First-principles data

Formula, Space group, System, Functional, Electron mobility at 300 K (mean over directions) [cm²/(V s)], Electron mobility at 300 K (along the stress) [cm²/(V s)], "Electron mobility at 300 K (across the stress, on average) [cm²/(V s)]"
orthorhombic AlGa2ScN4, Pmm2, under uniaxial strain of +3% in the [100] direction, PBEsol on HSE06 bands + SOC, 870.0, 1063, 773.3